Formula & Space group & Theory & Result \\
\hline
Ag5PdSn2 & I4/mmm, tetragonal & DFT (PBEsol) & unit-cell volume (16 atoms) 282.3 Å³ \\
NbW5Mo2 & P42/mmc, tetragonal & DFT (r2SCAN) & unit cell volume 257.0 Å³; number of atoms in the cell 16; volume per atom 16.06 Å³ \\
monoclinic germanium monophosphide & - & r2SCAN+D4 & cell volume V 517.0 Å³; number of formula units Z 12 \\
Li2Mg(CO3)2·2H2O & P21/c & r2SCAN+rVV10 & volume of the conventional unit cell (Z = 2) 275.4 Å³ \\
Cd2SeTe & P3m1, trigonal & DFT (r2SCAN) & cell volume 128.1 Å³; number of formula units Z 1; volume per atom 32.03 Å³ \\
P2-NaCoO2 & P63/mmc & r2SCAN+U & unit cell volume 74.80 Å³; number of formula units Z 2; volume per atom 9.350 Å³ \\
TiNbC2 & R-3m, rhombohedral & r2SCAN-L & volume of the conventional unit cell (hexagonal axes, Z = 3) 128.8 Å³ \\
KGa3 & Fm-3m, cubic & MACE-MPA-0 (machine-learned potential) & unit cell volume 370.4 Å³; number of formula units Z 4 \\
ordered Al0.75Ga0.25Te & Pm-3m, cubic & DFT (r2SCAN) & conventional cell volume (8 atoms) 199.5 Å³ \\
Zr2N & P42/mnm, tetragonal & DFT (PBEsol) & cell volume V (Z = 2) 94.32 Å³ \\
Rh3SnGe2 & P-62m, hexagonal & DFT (r2SCAN) & cell volume 103.3 Å³; number of atoms in the cell 6; volume per atom 17.22 Å³ \\
Co3Ge & Pm-3m & DFT (PBEsol) & unit cell volume 43.37 Å³; number of atoms in the cell 4; volume per atom 10.84 Å³ \\
In2AlP2As & I4/mmm & PET-OMAD-S (machine-learned potential) & cell volume V (12 atoms) 234.7 Å³ \\
TaW2Ru & Pm & PET-OMAD-S (machine-learned potential) & cell volume 62.33 Å³; number of formula units Z 1; volume per atom 15.58 Å³ \\
MgS (magnesium monosulfide) & F-43m, cubic & DFT (r2SCAN) & conventional cell volume 180.7 Å³; number of formula units Z 4 \\
zinc-blende SiGe & - & GFN1-xTB (tight binding) & volume of the unit cell 185.2 Å³; number of formula units Z 4 \\